Simulation summary

Task: estimate the DFT (r2SCAN) result for orthorhombic V11Mo [Immm] ([010] axis strained uniaxially by +0.75%).
Answer: longest V bond length in the first coordination shell 3.040 Å and mean strain normal to the load axis -0.249 %